At the r2SCAN meta-GGA level, Ba4Zr3Se10 (I4/mmm) shows a density of 5.229 g/cc, an avg. NN distance rNN of 2.811 Å, a lattice parameter along the a axis of 5.244 Å, a cell length c of 37.24 Å and a d_avg (Se site to first-shell neighbours) of 2.637 Å.
At the r2SCAN meta-GGA level, NiSc6S6 (R-3) shows a density of 3.47 g/cc, an energy above the convex hull of competing phases of 96 meV/atom, a cohesive energy Ec of 5.46 eV atom⁻¹ and a N(EF) of 0.32 per eV per atom.